According to DFT-r2SCAN, melilite-type Nd2Be2SiO7 (remark: 4f levels left out) has a computed minimum direct energy gap of 5.63 eV.
According to DFT-HSE06, Y6NbO12 (space group R-3) has a computed minimum direct energy gap of 1.75 eV.
According to DFT-HSE06, C6H8Be2F6N4 (space group C2/c) has a computed minimum direct energy gap of 5.07 eV and a computed Eg (with SOC) of 4.77 eV.
According to DFT-HSE06, Tl3U2NpSe6 (space group C2/m) has a computed minimum direct energy gap of 1.14 eV.
According to DFT-HSE06, Cs2LiTlCl6 (space group Fm-3m) has a computed minimum direct energy gap of 2.89 eV, a computed Eg (with SOC) of 2.87 eV and a computed minimum vertical band gap in the presence of SOC of 2.87 eV.
At the DFT-HSE06 level, C12H15ClN4O3 (space group P-1) shows a computed minimum direct energy gap of 2.65 eV and a computed Eg (with SOC) of 2.65 eV.
At the DFT-HSE06 level, LaMg2MnN4 (space group Pmn21) shows a computed minimum direct energy gap of 2.13 eV.
At the DFT-HSE06 level, AlTe (space group R3m) shows a computed minimum direct energy gap of 2.42 eV, a computed Eg (with SOC) of 1.38 eV and a computed minimum vertical band gap in the presence of SOC of 2.35 eV.